Simulation summary

Calculations on Se₆Sn₅ (C2/m, #12) with r²SCAN+rVV10 yield a volume of the conventional unit cell (Z = 2) of 597.7 Å³. Calculations on As₂La₂O₂TiZn (P-4m2, #115) with r2SCAN yield a volume of the conventional unit cell (Z = 1) of 154.1 Å³. Calculations on Ag₂S₃Si (Cc, #9) with AM05 yield a volume of the conventional unit cell of 502.0 Å³ and a number of formula units Z of 4. Calculations on AgFePd₆ (Fm-3m, #225) with r2SCAN yield a volume of the conventional unit cell of 477.4 Å³ and a number of formula units Z of 4. Calculations on NbSTe (R3m, #160) with PBE+D3(BJ) yield a volume of the conventional unit cell (hexagonal axes) of 198.6 Å³ and a number of atoms in the cell of 9. Calculations on CrB-type ScSi (Cmcm) with r2SCAN yield a volume of the conventional unit cell (8 atoms) of 144.6 Å³ and a volume per atom of 18.08 Å³. With r²SCAN+rVV10, we obtain for BiNbO₃ (F-43m, #216) a volume of the conventional unit cell (Z = 16) of 1207 Å³. With PBEsol, we obtain for matlockite ClFPb a volume of the conventional unit cell (6 atoms) of 118.5 Å³ and a volume per atom of 19.76 Å³. With r2SCAN, we obtain for Ni₇Si (Fm-3m, #225) a volume of the conventional unit cell of 334.7 Å³, a number of atoms in the cell of 32 and a volume per atom of 10.46 Å³. Calculations on CuCo4S8 (F-43m) with r2SCAN yield a volume of the conventional unit cell (52 atoms) of 822.1 Å³. Calculations on AgAuGa₄La₄ (Cm, #8) with PET-OMAD-S (machine-learned potential) yield a volume of the conventional unit cell (Z = 2) of 477.2 Å³. Calculations on AuFe₄Ti (F-43m, #216) with MACE-MPA-0 (machine-learned potential) yield a volume of the conventional unit cell (24 atoms) of 320.0 Å³.